With DFT (r2SCAN), we obtain for LiGe2N3 in Cmc2_1 a thermal expansion contribution to the band gap temperature coefficient at 300 K of -0.13 meV/K, a zero-point lattice expansion (ZPLE) contribution to the band gap ZPR of -65 meV and a ΔEg(300 K) from thermal expansion (incl. zero-point) of -82 meV.